Calculated properties

Formula & Space group & Functional & Result \\
\hline
BaCuSn2Ge & I4mm & SevenNet-0 (machine-learned potential) & G_VRH 12.23 GPa; modulus of elasticity (Hill average) 33.89 GPa; elastic stiffness c11 59.75 GPa; elastic stiffness c12 44.59 GPa; elastic stiffness c13 41.87 GPa; elastic stiffness c33 72.06 GPa \\
CaCd3F8 & Pm-3m & PET-OMAD-S (machine-learned potential) & G_VRH 31.01 GPa; modulus of elasticity (Hill average) 84.47 GPa; maximum phonon frequency at Γ (simulation cell) 388.7 cm-1; energy of mixing ΔE_mix (reference states: CaF2 and CdF2, both in space group Fm-3m) 0.844 meV per atom; Poisson's ratio (Voigt–Reuss–Hill average) 0.362; longitudinal wave speed cL in a polycrystal 5.069 km/s \\
Sn7Si5 & Cm & DFT-r2SCAN & G_VRH 28.39 GPa; modulus of elasticity (Hill average) 71.69 GPa; maximum phonon frequency at Γ (simulation cell) 411.8 cm-1; mixing enthalpy (reference states: Si and Sn, both in space group Cmcm) 126.9 meV per atom; Poisson's ratio (Voigt–Reuss–Hill average) 0.262; estimated Vickers hardness (empirical correlation) 4.287 GPa \\
Rb2AgRhH6 & P-3m1 & PET-MAD-S 1.6 (machine-learned potential) & G_VRH 13.56 GPa; modulus of elasticity (Hill average) 34.18 GPa; elastic stiffness c11 36.04 GPa; elastic stiffness c12 12.89 GPa; elastic stiffness c13 2.40 GPa; elastic stiffness c33 130.3 GPa \\
Ta5MoSi8 & Amm2 & MACE-MPA-0 (machine-learned potential) & G_VRH 102.4 GPa; modulus of elasticity (Hill average) 262.9 GPa; maximum phonon frequency at Γ (simulation cell) 344.4 cm-1; energy of mixing ΔE_mix (reference states: Mo3Si4 and Ta3Si4, both in space group I4/mmm) -2.548 meV per atom; Poisson's ratio (Voigt–Reuss–Hill average) 0.283; longitudinal wave speed cL in a polycrystal 5.902 km/s \\
CdTl4P4S & R3m & PET-OMAD-S (machine-learned potential) & G_VRH 27.03 GPa; modulus of elasticity (Hill average) 69.10 GPa; elastic stiffness c11 96.70 GPa; elastic stiffness c12 33.92 GPa; elastic stiffness c13 26.43 GPa; elastic stiffness c33 100.7 GPa \\
Mg5Pd4In4 & I4/m & SevenNet-0 (machine-learned potential) & G_VRH 8.99 GPa; modulus of elasticity (Hill average) 25.50 GPa; elastic stiffness c11 70.04 GPa; elastic stiffness c12 52.81 GPa; elastic stiffness c13 53.13 GPa; elastic stiffness c33 49.62 GPa \\
Zn4SnSiO8 & F-43m & PET-OMAD-S (machine-learned potential) & G_VRH 41.74 GPa; modulus of elasticity (Hill average) 115.7 GPa; elastic stiffness c11 208.2 GPa; elastic stiffness c12 149.1 GPa; elastic stiffness c44 52.61 GPa; Poisson's ratio (Voigt–Reuss–Hill average) 0.386 \\